When Sc2TiSnN (P4/mmm) is calculated with r2SCAN meta-GGA, the average Bader volume per Sc atom is 11.3 Å^3, the average Bader volume per Ti atom is 12.9 Å^3, the average Bader volume per Sn atom is 34.5 Å^3 and the average Bader volume per N atom is 13.8 Å^3.